Task: estimate the r²SCAN result for Sc₂ZrCo in No. 44.
Answer: partial DOS of Sc 3d states at EF per eV and Sc atom 0.66, partial DOS of Zr 4d states at EF per eV and Zr atom 0.83 and partial DOS of Co 3d states at EF per eV and Co atom 0.28

Task: estimate the r²SCAN result for Ba₂Pt₂Sn in No. 71.
Answer: partial DOS of Ba 5d states at EF per eV and Ba atom 0.37, partial DOS of Pt 5d states at EF per eV and Pt atom 0.29, partial DOS of Sn 5s states at EF per eV and Sn atom 0.052 and partial DOS of Sn 5p states at EF per eV and Sn atom 0.87

Q: What does r²SCAN give for Sr2Au3 in Immm?
A: The partial DOS of Sr 4d states at EF per eV and Sr atom is 0.51 and the partial DOS of Au 5d states at EF per eV and Au atom is 0.048.

Task: estimate the r²SCAN result for Co2Ni in Immm.
Answer: partial DOS of Co 3d states at EF per eV and Co atom 0.99 and partial DOS of Ni 3d states at EF per eV and Ni atom 0.91

Q: What does r²SCAN give for Mg₄In₄Ga in No. 139?
A: The partial DOS of In 5s states at EF per eV and In atom is 0.12, the partial DOS of In 5p states at EF per eV and In atom is 0.37, the partial DOS of Ga 4s states at EF per eV and Ga atom is 0.081 and the partial DOS of Ga 4p states at EF per eV and Ga atom is 0.40.

Q: What does r²SCAN give for Ca2PtIn in Amm2?
A: The partial DOS of Ca 3d states at EF per eV and Ca atom is 0.37, the partial DOS of Pt 5d states at EF per eV and Pt atom is 0.17, the partial DOS of In 5s states at EF per eV and In atom is 0.039 and the partial DOS of In 5p states at EF per eV and In atom is 0.65.

Task: estimate the r²SCAN result for Y₃Sc₄Se₈ in No. 12.
Answer: partial DOS of Y 4d states at EF per eV and Y atom 0.59, partial DOS of Sc 3d states at EF per eV and Sc atom 1.10 and partial DOS of Se 4p states at EF per eV and Se atom 0.064

Q: What does r²SCAN give for La₆PdCu in No. 139?
A: The partial DOS of La 5d states at EF per eV and La atom is 0.99, the partial DOS of La 4f states at EF per eV and La atom is 0.11, the partial DOS of Pd 4d states at EF per eV and Pd atom is 0.24 and the partial DOS of Cu 3d states at EF per eV and Cu atom is 0.12.

Task: estimate the r²SCAN result for NbV₂Ga in No. 123.
Answer: partial DOS of Nb 4d states at EF per eV and Nb atom 0.37, partial DOS of V 3d states at EF per eV and V atom 0.28, partial DOS of Ga 4s states at EF per eV and Ga atom 0.002 and partial DOS of Ga 4p states at EF per eV and Ga atom 0.030

Q: What does r²SCAN give for MgPd₂ in No. 12?
A: The partial DOS of Pd 4d states at EF per eV and Pd atom is 0.24.

Q: What does r²SCAN give for MnCo in No. 8?
A: The partial DOS of Mn 3d states at EF per eV and Mn atom is 0.27 and the partial DOS of Co 3d states at EF per eV and Co atom is 0.52.

Q: What does r²SCAN give for silicon-III?
A: The partial DOS of Si 3p states at EF per eV and Si atom is 0.034.